Calculated properties

Within DFT (PBEsol), tetragonal B2C2Lu [I4/mcm] is found to have a unit cell volume of 190.2 Å³ and a number of formula units Z of 4.

orthorhombic Al2GeO4 [Ama2] was studied in r2SCAN meta-GGA, where its unit cell volume (28 atoms) equals 385.0 Å³.